First-principles data

r2SCAN+U run on Ni2Mn3O8 (P-1, No. 2) finished: cell volume V = 125.7 Å³, number of atoms in the cell = 13, volume per atom = 9.670 Å³
r2SCAN+rVV10 run on SnWS4 (Cm, No. 8) finished: cell volume V (12 atoms) = 250.8 Å³
DFT-PBE run on ScAl3N4 (Pm, No. 6) finished: cell volume V = 92.43 Å³, number of formula units Z = 1, volume per atom = 11.55 Å³
DFT-PBEsol run on Gd2Pt5Si2 (P4/mmm, No. 123) finished: cell volume V = 153.0 Å³, number of atoms in the cell = 9, volume per atom = 17.00 Å³
DFT (r2SCAN) run on TlScO2 (Pmmn) finished: cell volume V (Z = 2) = 127.8 Å³
DFT-PBE run on TiAs (titanium monoarsenide) (Fm-3m, No. 225) finished: cell volume V (Z = 4) = 139.7 Å³
vdW-DF-C09 run on VAu3 (Pm-3m, No. 221) finished: cell volume V (4 atoms) = 67.65 Å³
optB88-vdW run on HfSnS2Te2 (P3m1, No. 156) finished: cell volume V (6 atoms) = 169.6 Å³
LDA+U run on rutile TiO2 (P42/mnm) finished: cell volume V = 63.02 Å³, number of atoms in the cell = 6
DFT (r2SCAN) run on Sr5Ge3 (I4/mcm, No. 140) finished: cell volume V (Z = 4) = 1052 Å³, volume per atom = 32.88 Å³
r2SCAN+rVV10 run on WCd11As24 (C222, No. 21) finished: cell volume V = 1765 Å³, number of atoms in the cell = 72
r2SCAN+rVV10 run on NaSrHg (I4/mmm, No. 139) finished: cell volume V = 387.6 Å³, number of formula units Z = 4
MACE-MPA-0 (machine-learned potential) run on SrAgBi (P63mc) finished: cell volume V (Z = 2) = 180.3 Å³
DFT (r2SCAN) run on Ba3MoO6 (P2_1/c, No. 14) finished: cell volume V (20 atoms) = 337.8 Å³
r2SCAN+rVV10 run on Si2GeSn (P2/m) finished: cell volume V (8 atoms) = 191.7 Å³
PBE+D3(BJ) run on Sn3S4Se2 (P-3m1, No. 164) finished: cell volume V = 211.9 Å³, number of atoms in the cell = 9
DFT (r2SCAN) run on AuGaTe2 (I-42d, No. 122) finished: cell volume V (Z = 4) = 481.1 Å³
r2SCAN+rVV10 run on KScTe2 (R-3m) finished: cell volume V (hexagonal axes, Z = 3) = 383.4 Å³
DFT (r2SCAN) run on CdHg2Te3 (I-4m2, No. 119) finished: cell volume V = 425.3 Å³, number of formula units Z = 2
DFT (r2SCAN) run on 1T-Li2NiO2 finished: cell volume V (5 atoms) = 41.30 Å³
PET-MAD-S 1.6 (machine-learned potential) run on La2O3 (lanthanum sesquioxide) (R-3c, No. 167) finished: cell volume V (hexagonal axes) = 526.0 Å³, number of formula units Z = 6
AM05 run on Mg3Zn3Te2Se4 (Cm) finished: cell volume V (24 atoms) = 636.7 Å³
r2SCAN-L run on SrCaPt2Ge2Si4 (Amm2, No. 38) finished: cell volume V = 381.4 Å³, number of formula units Z = 2, volume per atom = 19.07 Å³
DFT (r2SCAN) run on In2AlN3 (Pm) finished: cell volume V (Z = 2) = 164.3 Å³, volume per atom = 13.69 Å³
DFT (r2SCAN) run on BaCaAsH (P6_3mc, No. 186) finished: cell volume V = 227.4 Å³, number of formula units Z = 2
MS1 run on MgGa2S4 (magnesium gallium sulfide) (R3m, No. 160) finished: cell volume V (hexagonal axes, Z = 6) = 824.1 Å³
r2SCAN+rVV10 run on SrCa2Sb2 (P-3m1, No. 164) finished: cell volume V (Z = 1) = 179.7 Å³
PET-OMat-S (machine-learned potential) run on Fe3Al2Ge (P-3m1, No. 164) finished: cell volume V = 70.66 Å³, number of formula units Z = 1
PET-OMat-S+D3(BJ) (machine-learned potential) run on Ga2TeSe (R3m) finished: cell volume V (hexagonal axes, 12 atoms) = 323.9 Å³
DFT (LDA) run on Na4AuIBrCl (P2/m, No. 10) finished: cell volume V (Z = 1) = 196.9 Å³, volume per atom = 24.62 Å³
DFT (r2SCAN) run on MnPt4Cu3 (Pmmm, No. 47) finished: cell volume V = 110.3 Å³, number of atoms in the cell = 8, volume per atom = 13.78 Å³
DFT-PBE run on Ba3UO6 (R-3, No. 148) finished: cell volume V (hexagonal axes, 60 atoms) = 1230 Å³, volume per atom = 20.50 Å³